Computed values

Task: estimate the DFT (r2SCAN) result for ordered In0.25Ga0.75N (Cm).
Answer: elastic tensor component C44 88.0 GPa, elastic tensor component C55 102 GPa, elastic tensor component C66 81.5 GPa, elastic tensor component C15 24.8 GPa, elastic tensor component C25 -10.7 GPa and elastic tensor component C35 -7.8 GPa

Q: What does DFT (r2SCAN) give for Ba2Zn3Al4Sn (P-4m2)?
A: The shortest Zn–Al bond length is 2.65 angstrom, the shortest Al–Sn bond length is 2.77 angstrom and the shortest Ba–Al bond length is 3.45 angstrom.

Q: What does DFT (r2SCAN) give for LuZnSn2 intermetallic (P4/nmm)?
A: The interband imaginary permittivity ε″ at 3 eV is 22 and the interband imaginary permittivity ε″ at 5 eV is 7.2.

Task: estimate the DFT (r2SCAN) result for CuScS2 (C2/m) (at 300 K).
Answer: lattice thermal conductivity 3.3 W/(m K), phonon thermal conductivity of the isotopically pure crystal 3.3 W/(m K), κL at 100 nm grain size 2.1 W/(m K), lattice heat diffusivity 1.6 mm²/s, constant-volume heat capacity 2.07 MJ/(m³ K) and heat-capacity-weighted anharmonic phonon linewidth as a percentage of frequency 3.3

Task: estimate the DFT (r2SCAN) result for YNiCu11 (C2/m).
Answer: interband imaginary permittivity ε″ at 0.5 eV 120, interband imaginary permittivity ε″ at 0.75 eV 80, interband imaginary permittivity ε″ at 1 eV 40, interband imaginary permittivity ε″ at 1.25 eV 26, interband imaginary permittivity ε″ at 1.5 eV 20 and interband imaginary permittivity ε″ at 2 eV 16

Task: estimate the r²SCAN+rVV10 result for Sr2GaO3Br (P4/nmm).
Answer: conduction-band effective mass parallel to the ab plane 0.31 mₑ and conduction-band effective mass along c 0.82 mₑ

Q: What does DFT (r2SCAN) give for RbTl2ReF8 (rubidium thallium rhenium fluoride) (P2/m)?
A: The formation energy per atom is -2.33 eV atom⁻¹.

Q: What does r²SCAN+rVV10 give for the (110) surface of ZrW2MoN2 (P4mm) (6.4 Å film)?
A: The surface energy σ is 2.29 J/m2.

Task: estimate the DFT (r2SCAN) result for CaAg2Ge2 (I4/mmm).
Answer: coefficient of thermal expansion (CTE) in the a direction at 300 K 23.0 ×10⁻⁶ K⁻¹, thermal expansion coefficient along the b axis at 300 K 23.0 ×10⁻⁶ K⁻¹ and c-axis CTE at 300 K 10.5 ×10⁻⁶ K⁻¹

Task: estimate the DFT (r2SCAN) result for Ni5CuGe3 (nickel copper germanide) (P6_3/mcm).
Answer: colour parameter L* 72, CIE a* 2, b* 6 and chroma (C*ab) 6

Task: estimate the r²SCAN and r²SCAN+rVV10 result for BiSbF8 (P2_1/m).
Answer: low-frequency dielectric constant 10.4

Q: What does DFT (r2SCAN) give for TiRhCuZn (F-43m)?
A: The ⟨q_Bader⟩(Ti) is 1.47 e, the ⟨q_Bader⟩(Rh) is -1.21 e, the ⟨q_Bader⟩(Cu) is -0.40 e and the ⟨q_Bader⟩(Zn) is 0.14 e.

Task: estimate the DFT (r2SCAN) result for a neutral Sr vacancy in rock-salt SrO (Fm-3m) (Sr-rich).
Answer: defect formation energy 8.19 eV

Q: What does r²SCAN+rVV10 give for ZrMoO5 (zirconium molybdenum oxide) (P4/n)?
A: The mass per unit volume is 4.41 g/cm³, the formation energy ΔEcp relative to the most competing phases is 88 meV per atom and the cohesive energy (E_coh) is 6.49 eV atom⁻¹.

Q: What does GAM give for stannite Cu2CdGeSe4 (-3.6% biaxial strain in the (001) plane)?
A: The atomic volume is 24.7 Å³/atom.

Task: estimate the DFT (r2SCAN) result for CaY2In3 intermetallic (P4/mmm).
Answer: Drude plasma frequency 3.80 eV, root mean square (RMS) electron velocity on the Fermi surface 4.92 ×10⁵ m/s, product of electrical resistivity ρ and carrier mean free path λ 20.3 ×10⁻¹⁶ Ω m², ωp,min 3.75 eV, maximum plasma frequency 3.82 eV and product of bulk resistivity and mean free path (ρ0λ) along the optimal axis 17.9 ×10⁻¹⁶ Ω m²

Task: estimate the DFT (r2SCAN) result for TiNb2Sn intermetallic (P4_2/mmc).
Answer: interband imaginary permittivity ε″ at 0.5 eV 82, interband imaginary permittivity ε″ at 0.75 eV 50, interband imaginary permittivity ε″ at 1 eV 38, interband imaginary permittivity ε″ at 1.25 eV 32, interband imaginary permittivity ε″ at 1.5 eV 29 and interband imaginary permittivity ε″ at 2 eV 23

Task: estimate the r²SCAN+U result for Na3Sr2MoO6 (sodium strontium molybdenum oxide) (C2/m).
Answer: Weiss constant θ -6.3 K

Task: estimate the DFT (r2SCAN) result for a dilute W impurity in Y3Ag2Al7 intermetallic (R-3m) (remark: it replaces Al; with a chemical potential of -0.44 eV for the replaced atom).
Answer: dissolution energy from the elemental solute 1.07 eV

Q: What does r²SCAN+rVV10 give for Fr2Sr2BiSb (francium strontium bismuth antimonide) (P4mm)?
A: The mean atoms-in-molecules (AIM) basin volume for Fr is 51.8 Å3, the mean atoms-in-molecules (AIM) basin volume for Sr is 23.7 Å3, the mean atoms-in-molecules (AIM) basin volume for Bi is 70.9 Å3 and the mean atoms-in-molecules (AIM) basin volume for Sb is 68.9 Å3.

Q: What does DFT (r2SCAN) give for ordered ScHf0.5Zr0.5 (R3m)?
A: The Drude plasma frequency is 2.89 eV, the root mean square (RMS) electron velocity on the Fermi surface is 2.56 ×10⁵ m/s, the product of electrical resistivity ρ and carrier mean free path λ is 16.2 ×10⁻¹⁶ Ω m², the ωp,min is 1.45 eV, the maximum plasma frequency is 3.39 eV and the product of bulk resistivity and mean free path (ρ0λ) along the optimal axis is 11.7 ×10⁻¹⁶ Ω m².

Q: What does DFT (r2SCAN) give for Pd2AuIn4 intermetallic (C2/m)?
A: The formation energy per atom is -0.42 eV atom⁻¹.

Task: estimate the r²SCAN shifted to the HSE06 gap result for Ca6N3HCl2 (P-3m1).
Answer: RI (long-wavelength limit) 2.08, ε_inf 4.33, index of refraction at 589 nm 2.18, birefringence Δn at long wavelengths 0.031, birefringence at 589 nm 0.041 and constringence 14

Q: What does PET-OMat-S (machine-learned potential) give for Mo2Cr3Fe intermetallic (R-3m) (+1.5% uniaxial strain along [11-20])?
A: The lowest optical phonon frequency at Γ (imaginary shown as negative) is 125.6 cm⁻¹.

Task: estimate the DFT (r2SCAN) result for LaCe2Pd4Ge2Si2 (Immm).
Answer: number of 4f electrons per cerium atom in filled states 1.1, occupied Ce 4f band centre relative to EF -0.38 eV, number of 4d electrons per palladium atom in filled states 9.2, occupied Pd 4d band centre relative to EF -3.72 eV, number of 4s electrons per germanium atom in filled states 1.3 and occupied Ge 4s band centre relative to EF -8.53 eV

Q: What does hybrid DFT (HSE06) give for LiLaPu2N4 (lithium lanthanum plutonium nitride) (Cmcm)?
A: The theoretical smallest valence-to-conduction band separation at the same k-point is 0.29 eV.

Q: What does hybrid DFT (HSE06) give for Y3ScIn4O12 (yttrium scandium indium oxide) (Pm)?
A: The avg. NN distance at the In site (6 neighbors) is 2.165 angstrom.

Q: What does DFT (r2SCAN) give for Nb5Cu4Ge4 (niobium copper germanide) (I4/m)?
A: The unscreened intraband plasma energy is 2.47 eV, the smallest principal Drude plasma energy ħω_p is 2.18 eV, the lowest plasmon energy ħω_pl is 19.09 eV, the solar absorptivity of the opaque material is 45 %, the luminous transmittance of a 10 nm thick film is 24 % and the spectral width of the hyperbolic regime is 0.00 eV.

Task: estimate the r²SCAN+rVV10 result for GaZr4S8 (gallium zirconium sulfide) (R-3m).
Answer: Ga 4s partial density of states at the Fermi level per eV per Ga atom 0.083, Ga 4p partial density of states at the Fermi level per eV per Ga atom 0.017, Zr 4d partial density of states at the Fermi level per eV per Zr atom 0.70 and S 3p partial density of states at the Fermi level per eV per S atom 0.091

Task: estimate the DFT (r2SCAN) result for CaCrO4 (calcium chromium oxide) (Cmcm).
Answer: Frohlich constant for electrons 7.08, valence-band Fröhlich constant 6.44 and mean longitudinal optical phonon energy 47 meV

Q: What does DFT (r2SCAN) give for orthorhombic ZnSiN2?
A: The electron density-of-states effective mass is 0.34 mₑ, the Nc at 300 K is 5.1e+18 per cm³, the energy separation between the two lowest conduction bands is 2.01 eV, the mh* is 1.4 mₑ, the mh* (DOS) is 4.1 mₑ and the effective DOS Nv (T = 300 K) is 2.1e+20 per cm³.

Q: What does hybrid DFT (HSE06) give for Ca2Sb2O5 (Pnma)?
A: The theoretical band gap is 2.69 eV.